DFT results

InGaAlSb3 (No. 156) by r2SCAN+D3(BJ) → volume of the unit cell (12 atoms) 366.5 Å³